Calculations on K3Tl3GeBr8 [R-3m] with r2SCAN+rVV10 yield an energy above the convex hull of 45 meV atom⁻¹, a crystal binding energy relative to isolated atoms of 2.97 eV/atom, a ρ of 4.32 g/cm³ and a ΔEf with SOC of -1.219 eV/atom.

With r2SCAN+U, we obtain for CrMnNaCl6 [P-31c] an energy above the convex hull of 2 meV atom⁻¹ and a ρ of 2.70 g/cm³.

Calculations on ScNiLa2O6 [P2_1/c] with r2SCAN+U yield an energy above the convex hull of 39 meV atom⁻¹ and a ρ of 6.41 g/cm³.

Calculations on CrZrSnO6 [P42nm] with r2SCAN+U yield an energy above the convex hull of 109 meV atom⁻¹, a ρ of 5.76 g/cm³ and a ΔEf with SOC of -2.517 eV/atom.

With r²SCAN, we obtain for CuNaTe [P4/nmm] an energy above the convex hull of 34 meV atom⁻¹, a crystal binding energy relative to isolated atoms of 3.00 eV/atom, a ρ of 5.26 g/cm³ and a ΔEf with SOC of -0.576 eV/atom.

With r2SCAN+rVV10, we obtain for PdGa2I4Br2Cl2 [C2/m] an energy above the convex hull of 7 meV atom⁻¹, a crystal binding energy relative to isolated atoms of 2.74 eV/atom, a ρ of 4.41 g/cm³ and a ΔEf with SOC of -0.744 eV/atom.

Calculations on MgCu2SiTe4 [I-42m] with r2SCAN+rVV10 yield an energy above the convex hull of 25 meV atom⁻¹, a crystal binding energy relative to isolated atoms of 3.43 eV/atom, a ρ of 5.23 g/cm³ and a ΔEf with SOC of -0.307 eV/atom.

With r2SCAN+rVV10, we obtain for SnMg4Se6 [Cc] an energy above the convex hull of 100 meV atom⁻¹, a crystal binding energy relative to isolated atoms of 3.54 eV/atom, a ρ of 3.92 g/cm³ and a ΔEf with SOC of -1.091 eV/atom.